Simulation summary

formula  symmetry  case  theory  remark  result
S-FAP  P6$_{3}$/m  -  r2SCAN  -  rms displacement at 298 K (F, c) 0.228 Å; rms displacement at 298 K (F, perpendicular to c) 0.099 Å
Na$_{3}$PaPu$_{3}$Te$_{8}$  R$\bar{3}$m  -  r2SCAN+rVV10  -  nearest neighbours (Pa–Te) 3.10 Å; nearest neighbours (Pu–Te) 3.13 Å; nearest neighbours (Na–Te) 3.22 Å
Sn4SSe2Te  P4/mmm  -  HSE06  doubtful: it includes the strain energy of another functional's geometry  formation energy -0.32 eV per atom
Ga$_{2}$SbP (001) surface  I$\bar{4}$2d  terminated by a half layer of Ga over SbP, from the bulk band edges  HSE06  -  surface electron affinity 3.22 eV
C$_{22}$H$_{36}$CoN$_{6}$O$_{12}$  P$\bar{1}$  -  r2SCAN+rVV10  -  energy above hull 123 meV/atom; cohesive energy 4.65 eV/atom; density 1.64 g/cm³
Ca3CoN3  P63/m  -  HSE06  -  computed least direct gap 2.11 eV
B in place of Ge or Si at the interface of Si0.5Ge0.5 on Ge(001)  -  1.55×10¹⁴ per cm²  r2SCAN  the alloy is an ordered stand-in  segregation energy (from the interior of Ge) 0.02 eV; segregation energy (from the interior of Si0.5Ge0.5) -0.12 eV; partition energy (inside Si0.5Ge0.5 less inside Ge) 0.14 eV
Co$_{3}$InSn$_{5}$  C2/m  -  r2SCAN  -  magnetisation 0.12 T; spin polarisation at Fermi level 81 %